First-principles data

formula, space group, method, heat capacity at constant volume (50 K) [J/(mol K)], heat capacity at constant volume (100 K) [J/(mol K)], heat capacity at constant volume (200 K) [J/(mol K)], heat capacity at constant volume (298 K) [J/(mol K)], heat capacity at constant volume (600 K) [J/(mol K)], heat capacity at constant volume (1000 K) [J/(mol K)]
Y2Pd2O5, #84, DFT (r2SCAN), 27.9, 77.4, 144.0, 177.3, 210.6, 219.6